Formula; Space group; Method; Least direct gap by G0W0 from HSE06 [eV]; Excess of the least direct gap over the band gap by G0W0 from HSE06 [eV]
RbAg2Br3; Cmcm; G₀W₀@HSE06; 4.31; 0.00